Calculated properties

## Mg4HgIn (space group Amm2)
phonons alone in PBEsol, at 300 K results
electron mean free path λ (300 K): 12.7 nm